DFT results

According to r2SCAN with HSE06 band edges, the F_O defect in Li₃BO₃ (P2₁/c, monoclinic) (site 4e at 0.47 0.14 0.4) has a zero-phonon line (ZPL) for hole capture at q = -1 of 5.00 eV, a Franck–Condon shift for hole capture at charge -1 of 2.51 eV, an avg. phonon energy (h⁺ capture at q = -1) of 85 meV, a lower bound on the HR factor for hole capture at charge -1 of 29.5, a classical activation energy for non-radiative capture of a hole by the defect with charge -1 of 0.62 eV and a PL peak position for radiative hole capture by the -1 charge state of 2.49 eV. According to r2SCAN with HSE06 band edges, Ni on V's site in Sr2V2O7 (C2/m) has a ZPL energy for electron capture by the 0 charge state of 2.67 eV, a Franck-Condon shift dFC for capture of an electron by a center of charge 0 of 0.69 eV, a mean energy of the phonons coupled to electron capture by a center of charge 0 of 72 meV, a lower limit of the Huang-Rhys parameter for electron capture at q = 0 of 9.6, a classical barrier for nonradiative electron capture in the 0 charge state of 1.42 eV and a luminescence band maximum for radiative capture of an electron by the defect with charge 0 of 1.98 eV. According to r2SCAN with HSE06 band edges, interstitial O in Ca4Nb2O9 (P21/c) (remark: further charges may be stable) has a zero-phonon line (ZPL) for hole capture at q = -2 of 2.48 eV, a Franck–Condon shift for hole capture at charge -2 of 1.26 eV, an avg. phonon energy (h⁺ capture at q = -2) of 45 meV, a lower bound on the HR factor for hole capture at charge -2 of 27.7, a classical activation energy for non-radiative capture of a hole by the defect with charge -2 of 0.30 eV and a PL peak position for radiative hole capture by the -2 charge state of 1.22 eV. At the r2SCAN with HSE06 band edges level, Al on Y's site in YAlO3 (Pnma) shows a zero-phonon line (ZPL) for hole capture at q = -1 of 6.16 eV, a Franck–Condon shift for hole capture at charge -1 of 1.75 eV, an avg. phonon energy (h⁺ capture at q = -1) of 57 meV, a lower bound on the HR factor for hole capture at charge -1 of 30.9, a classical activation energy for non-radiative capture of a hole by the defect with charge -1 of 2.77 eV and a PL peak position for radiative hole capture by the -1 charge state of 4.41 eV. According to r2SCAN with HSE06 band edges, O on P's site in chalcopyrite InGaP2 (I-42d) (remark: further charges may be stable) has a zero-phonon line (ZPL) for hole capture at q = -1 of 1.12 eV, a Franck–Condon shift for hole capture at charge -1 of 0.34 eV, an avg. phonon energy (h⁺ capture at q = -1) of 22 meV, a lower bound on the HR factor for hole capture at charge -1 of 15.1, a classical activation energy for non-radiative capture of a hole by the defect with charge -1 of 0.46 eV and a PL peak position for radiative hole capture by the -1 charge state of 0.79 eV. According to r2SCAN+rVV10 with HSE06 band edges, the Vac_Se defect in rock-salt PbSe (remark: further charges may be stable) has a zero-phonon line (ZPL) for hole capture at q = +1 of 0.39 eV, a Franck–Condon shift for hole capture at charge +1 of 0.27 eV, an avg. phonon energy (h⁺ capture at q = +1) of 10 meV, a lower bound on the HR factor for hole capture at charge +1 of 28.4 and a classical activation energy for non-radiative capture of a hole by the defect with charge +1 of 0.01 eV. According to r2SCAN+rVV10 with HSE06 band edges, the Vac_As defect in AsS₂ (P2₁, monoclinic) (site 2a at 0.27 0.28 0.94) (remark: From another starting structure this defect rearranged the whole cell, so a lower form exists, its energies are upper limits, and its levels may be wrong) has a ZPL energy for electron capture by the 0 charge state of 1.13 eV, a Franck-Condon shift dFC for capture of an electron by a center of charge 0 of 0.56 eV, a mean energy of the phonons coupled to electron capture by a center of charge 0 of 25 meV, a lower limit of the Huang-Rhys parameter for electron capture at q = 0 of 22.2, a classical barrier for nonradiative electron capture in the 0 charge state of 0.14 eV and a luminescence band maximum for radiative capture of an electron by the defect with charge 0 of 0.57 eV. According to r2SCAN+rVV10 with HSE06 band edges, Te vacancy in 3R-MoTe2 (R3m) (site 3a at 0 0 0.25) (remark: further charges may be stable) has a zero-phonon line (ZPL) for hole capture at q = -1 of 0.82 eV, a Franck–Condon shift for hole capture at charge -1 of 0.12 eV, an avg. phonon energy (h⁺ capture at q = -1) of 17 meV, a lower bound on the HR factor for hole capture at charge -1 of 7.4, a classical activation energy for non-radiative capture of a hole by the defect with charge -1 of 0.97 eV and a PL peak position for radiative hole capture by the -1 charge state of 0.69 eV. According to r2SCAN+rVV10 with HSE06 band edges, the Se_In defect in chalcopyrite AgInSe₂ (I4̄2d, tetragonal) has a ZPL energy for electron capture by the +1 charge state of 0.55 eV, a Franck-Condon shift dFC for capture of an electron by a center of charge +1 of 0.74 eV, a mean energy of the phonons coupled to electron capture by a center of charge +1 of 16 meV, a lower limit of the Huang-Rhys parameter for electron capture at q = +1 of 47.1 and a classical barrier for nonradiative electron capture in the +1 charge state of 0.01 eV. At the r2SCAN+rVV10 with HSE06 band edges level, the Vac_Se defect in WMoSe₄ (P3̄m1, trigonal) (site 2d at 1/3 2/3 0.44) shows a zero-phonon line (ZPL) for hole capture at q = -1 of 0.89 eV, a Franck–Condon shift for hole capture at charge -1 of 0.07 eV, a PL peak position for radiative hole capture by the -1 charge state of 0.82 eV and a free-to-bound emission linewidth at 300 K (hole capture in charge state -1) of 0.14 eV. According to r2SCAN with HSE06 band edges, K on Ge's site in zinc-blende GeSi (F-43m) has a zero-phonon line (ZPL) for hole capture at q = -1 of 0.63 eV and a free-to-bound emission linewidth at 300 K (hole capture in charge state -1) of 0.05 eV. According to HSE06, interstitial C in h-BN (P63/mmc) has a ZPL energy for electron capture by the 0 charge state of 3.22 eV, a luminescence band maximum for radiative capture of an electron by the defect with charge 0 of 2.51 eV and a PL FWHM (300 K, electron capture, initial charge 0) of 0.68 eV. At the r2SCAN with HSE06 band edges level, the F_O defect in MoO₃ (P6₃/m, hexagonal) (site 6h at 0.01 0.28 0.25) (remark: further charges may be stable) shows a zero-phonon line (ZPL) for hole capture at q = 0 of 2.48 eV, a Franck–Condon shift for hole capture at charge 0 of 0.75 eV, an avg. phonon energy (h⁺ capture at q = 0) of 85 meV, a lower bound on the HR factor for hole capture at charge 0 of 8.9, a classical activation energy for non-radiative capture of a hole by the defect with charge 0 of 0.99 eV and a PL peak position for radiative hole capture by the 0 charge state of 1.73 eV. At the r2SCAN with HSE06 band edges level, F vacancy in Ba2Y(CO3)2F3 (Pbcn) (site 4c at 0 0.1 0.25) (remark: further charges may be stable) shows a zero-phonon line (ZPL) for hole capture at q = 0 of 5.29 eV, a Franck–Condon shift for hole capture at charge 0 of 1.16 eV, an avg. phonon energy (h⁺ capture at q = 0) of 48 meV, a lower bound on the HR factor for hole capture at charge 0 of 24.4, a classical activation energy for non-radiative capture of a hole by the defect with charge 0 of 3.66 eV and a PL peak position for radiative hole capture by the 0 charge state of 4.13 eV. At the r2SCAN with HSE06 band edges level, Ge on Cd's site in BeCdGe2P4 (I-4) (remark: further charges may be stable) shows a zero-phonon line (ZPL) for hole capture at q = +1 of 1.20 eV, a Franck–Condon shift for hole capture at charge +1 of 0.25 eV, an avg. phonon energy (h⁺ capture at q = +1) of 36 meV, a lower bound on the HR factor for hole capture at charge +1 of 7.0, a classical activation energy for non-radiative capture of a hole by the defect with charge +1 of 0.89 eV and a PL peak position for radiative hole capture by the +1 charge state of 0.95 eV. According to r2SCAN+rVV10 with HSE06 band edges, the F_Te defect in chalcopyrite CuAlTe₂ has a zero-phonon line (ZPL) for hole capture at q = 0 of 1.23 eV, a Franck–Condon shift for hole capture at charge 0 of 0.54 eV, an avg. phonon energy (h⁺ capture at q = 0) of 21 meV, a lower bound on the HR factor for hole capture at charge 0 of 25.8, a classical activation energy for non-radiative capture of a hole by the defect with charge 0 of 0.22 eV and a PL peak position for radiative hole capture by the 0 charge state of 0.69 eV. According to r2SCAN with HSE06 band edges, the K_Ba defect in BaDy₂PdO₅ (P4/mbm, tetragonal) (remark: further charges may be stable) has a ZPL energy for electron capture by the 0 charge state of 3.26 eV, a Franck-Condon shift dFC for capture of an electron by a center of charge 0 of 0.67 eV, a mean energy of the phonons coupled to electron capture by a center of charge 0 of 65 meV, a lower limit of the Huang-Rhys parameter for electron capture at q = 0 of 10.4, a classical barrier for nonradiative electron capture in the 0 charge state of 2.48 eV and a luminescence band maximum for radiative capture of an electron by the defect with charge 0 of 2.59 eV. According to r2SCAN+rVV10 with HSE06 band edges, the Sr_Rb defect in Rb₂PtCl₆ (Fm3̄m, cubic) (remark: further charges may be stable) has a zero-phonon line (ZPL) for hole capture at q = 0 of 2.10 eV, a Franck–Condon shift for hole capture at charge 0 of 0.95 eV, an avg. phonon energy (h⁺ capture at q = 0) of 25 meV, a lower bound on the HR factor for hole capture at charge 0 of 38.5, a classical activation energy for non-radiative capture of a hole by the defect with charge 0 of 0.34 eV and a PL peak position for radiative hole capture by the 0 charge state of 1.14 eV. According to r2SCAN with HSE06 band edges, the K_Ba defect in walstromite (BaCa₂Si₃O₉) (remark: further charges may be stable) has a ZPL energy for electron capture by the 0 charge state of 4.84 eV, a Franck-Condon shift dFC for capture of an electron by a center of charge 0 of 1.42 eV, a mean energy of the phonons coupled to electron capture by a center of charge 0 of 76 meV, a lower limit of the Huang-Rhys parameter for electron capture at q = 0 of 18.5, a classical barrier for nonradiative electron capture in the 0 charge state of 2.06 eV and a luminescence band maximum for radiative capture of an electron by the defect with charge 0 of 3.42 eV. At the r2SCAN+rVV10 with HSE06 band edges level, the O_As defect in CaAl2Si2-type BaCd₂As₂ (remark: further charges may be stable) shows a ZPL energy for electron capture by the 0 charge state of 0.54 eV, a Franck-Condon shift dFC for capture of an electron by a center of charge 0 of 0.38 eV, a mean energy of the phonons coupled to electron capture by a center of charge 0 of 15 meV, a lower limit of the Huang-Rhys parameter for electron capture at q = 0 of 25.5 and a classical barrier for nonradiative electron capture in the 0 charge state of 0.02 eV. According to r2SCAN with HSE06 band edges, the Ni_Li defect in RbLiMoO₄ (Cc, monoclinic) has a zero-phonon line (ZPL) for hole capture at q = 0 of 3.70 eV, a Franck–Condon shift for hole capture at charge 0 of 0.69 eV, an avg. phonon energy (h⁺ capture at q = 0) of 67 meV, a classical activation energy for non-radiative capture of a hole by the defect with charge 0 of 3.28 eV, a PL peak position for radiative hole capture by the 0 charge state of 3.01 eV and a free-to-bound emission linewidth at 300 K (hole capture in charge state 0) of 0.55 eV. According to r2SCAN with HSE06 band edges, the O_P defect in SrCa₄P₈ (C2/m, monoclinic) (site 8j at 0.22 0.35 0.73) has a ZPL energy for electron capture by the 0 charge state of 1.00 eV, a Franck-Condon shift dFC for capture of an electron by a center of charge 0 of 0.46 eV, a mean energy of the phonons coupled to electron capture by a center of charge 0 of 37 meV, a lower limit of the Huang-Rhys parameter for electron capture at q = 0 of 12.4, a classical barrier for nonradiative electron capture in the 0 charge state of 0.16 eV and a luminescence band maximum for radiative capture of an electron by the defect with charge 0 of 0.54 eV. At the r2SCAN with HSE06 band edges level, Cl on O's site in HfTiO4 (P-1) (site 2i at 0.22 0.08 0.88) (remark: further charges may be stable) shows a zero-phonon line (ZPL) for hole capture at q = 0 of 3.99 eV, a Franck–Condon shift for hole capture at charge 0 of 0.61 eV, an avg. phonon energy (h⁺ capture at q = 0) of 80 meV and a PL peak position for radiative hole capture by the 0 charge state of 3.37 eV. At the r2SCAN+rVV10 with HSE06 band edges level, Dy on Ge's site in GeSeS (P21/c) shows a ZPL energy for electron capture by the 0 charge state of 1.73 eV, a Franck-Condon shift dFC for capture of an electron by a center of charge 0 of 0.81 eV, a mean energy of the phonons coupled to electron capture by a center of charge 0 of 19 meV, a lower limit of the Huang-Rhys parameter for electron capture at q = 0 of 41.7, a classical barrier for nonradiative electron capture in the 0 charge state of 0.26 eV and a luminescence band maximum for radiative capture of an electron by the defect with charge 0 of 0.92 eV.